{"compound": "MgPd15Cu4", "space_group": "P4/mmm, No. 123", "method": "r2SCAN", "plasma frequency [eV]": 5.14, "rms Fermi velocity [×10⁵ m/s]": 3.66, "resistivity times mean free path [×10⁻¹⁶ Ω m²]": 8.31, "lowest plasma frequency [eV]": 4.82, "highest plasma frequency [eV]": 5.29, "resistivity times mean free path along best axis [×10⁻¹⁶ Ω m²]": 8.00}
{"compound": "Ba3SrNb2O9 (01-11)", "space_group": "P-3m1, No. 164", "method": "r2SCAN", "remark": "perhaps lowered by a distortion", "surface energy [J/m2]": 0.80}
{"compound": "K3CeU3S8", "space_group": "R-3m", "method": "r2SCAN+rVV10", "states at the Fermi level per eV per atom of its element (Ce 5d)": 0.11, "states at the Fermi level per eV per atom of its element (Ce 4f)": 0.45, "states at the Fermi level per eV per atom of its element (U 6d)": 0.13, "states at the Fermi level per eV per atom of its element (U 5f)": 1.08, "states at the Fermi level per eV per atom of its element (S 3p)": 0.056}
{"compound": "ZrNi4Au", "space_group": "F-43m, No. 216", "method": "HISS", "bulk modulus [GPa]": 206}
{"compound": "SrZn4Sb4", "space_group": "I4/m", "method": "PET-OMAD-S (machine-learned potential)", "energy of formation [eV/atom]": -0.14}
{"compound": "MgFe2Mo2O8Cl2", "space_group": "C2/m, No. 12", "method": "r2SCAN+U", "computed band gap [eV]": 2.28}
{"compound": "SrCo3O4", "space_group": "Cmmm, No. 65", "method": "r2SCAN+rVV10", "remark": "doubtful", "volume [Å³/atom]": 13.1}
{"compound": "C14 HfAl2", "space_group": "P63/mmc, No. 194", "method": "r2SCAN", "computed band gap [eV]": 0.00}
{"compound": "ScTi7", "space_group": "P-6m2", "method": "r2SCAN-L", "density of states within about 0.4 eV of the Fermi level [states/eV per atom]": 1.147}
{"compound": "Mg3Rh2Ga7", "space_group": "C2/c, No. 15", "method": "r2SCAN", "energy of formation [eV/atom]": -0.43}
{"compound": "Ho2Cu(SO4)2(TeO3)2", "space_group": "P-1, No. 2", "method": "r2SCAN and HSE06", "static permittivity": 9.2}
{"compound": "HfCuSiP", "space_group": "P4/nmm", "method": "PBEsol", "density of states within about 0.2 eV of the Fermi level [states/eV per atom]": 0.163}
{"compound": "BaCu3Ga2", "space_group": "Cmcm, No. 63", "method": "r2SCAN", "plasma frequency [eV]": 3.35, "rms Fermi velocity [×10⁵ m/s]": 4.23, "resistivity times mean free path [×10⁻¹⁶ Ω m²]": 20.6, "lowest plasma frequency [eV]": 2.82, "highest plasma frequency [eV]": 4.06, "resistivity times mean free path along best axis [×10⁻¹⁶ Ω m²]": 15.7}
{"compound": "NbV2C2", "space_group": "R-3m, No. 166", "method": "r2SCAN", "volume [Å³/atom]": 11.1}
{"compound": "Cs4HF3", "space_group": "Pm-3m, No. 221", "method": "r2SCAN+rVV10", "rms displacement along one axis at 0 K (Cs) [Å]": 0.050, "rms displacement along one axis at 0 K (H) [Å]": 0.164, "rms displacement along one axis at 0 K (F) [Å]": 0.081}
{"compound": "TaCrAl", "space_group": "Amm2, No. 38", "method": "r2SCAN", "electrons per atom (filled shells, Ta 5d)": 4.0, "band centre from the Fermi level (filled shells, Ta 5d) [eV]": -2.03, "electrons per atom (filled shells, Cr 3d)": 5.2, "band centre from the Fermi level (filled shells, Cr 3d) [eV]": -1.93, "electrons per atom (filled shells, Al 3p)": 2.4, "band centre from the Fermi level (filled shells, Al 3p) [eV]": -3.50}
{"compound": "Ca6RhBi2", "space_group": "P-62m, No. 189", "method": "r2SCAN+rVV10", "states at the Fermi level [per eV per atom]": 0.26}
{"compound": "La3BiO3", "space_group": "C2/m, No. 12", "system": "at 300 K", "method": "r2SCAN", "lattice thermal conductivity within one 100 nm grain (a) [W/(m K)]": 1.3, "lattice thermal conductivity within one 100 nm grain (b) [W/(m K)]": 2.4, "lattice thermal conductivity within one 100 nm grain (c) [W/(m K)]": 1.2}
{"compound": "C(111) (diamond structure)/Sn(100) interface", "method": "r2SCAN+rVV10", "remark": "this method failed its lab check", "work of separation [J/m²]": 0.55, "work of adhesion (at most twice the metal's surface energy) [J/m²]": 0.55, "contact angle [degrees]": 94, "expt.": "Sn on C (diamond): work of adhesion 0.19 J/m² (1273 K, liquid metal, wetting angle)"}
{"compound": "B-V2O5", "space_group": "C2/c", "system": "+4.5% shear strain between [001] and [010]", "method": "r2SCAN", "lowest optical phonon at the zone centre (negative if imaginary) [cm⁻¹]": 116.9, "mean electronic relative permittivity": 7.830, "long-wavelength refractive index (mean over directions)": 2.798, "expt.": "unstrained V2O5 (Pmmn): electronic permittivity 4, refractive index 2.42"}
{"compound": "cubic cadmium telluride", "system": "niobium-for-cadmium substitution (Nb_Cd), 6.25% Nb", "method": "PBEsol", "remark": "doubtful: the moment doesn't fit the electron count, so bands are partly filled on this k-mesh", "net spin moment of the cell [μB]": 2.749, "largest spin moment on one atom [μB]": 1.589}
{"compound": "ordered Sr0.5Ca0.5O", "space_group": "I41/amd, No. 141", "method": "r2SCAN", "rms displacement along one axis at 298 K (Sr) [Å]": 0.072, "rms displacement along one axis at 298 K (Ca) [Å]": 0.079, "rms displacement along one axis at 298 K (O) [Å]": 0.086}
{"compound": "KYCuBr6", "space_group": "C2, No. 5", "method": "r2SCAN+rVV10", "mean electron mass [m_e]": 11.00}
{"compound": "orthorhombic MgSiN2", "space_group": "Pna21", "method": "optB88-vdW", "volume [Å³/atom]": 10.9}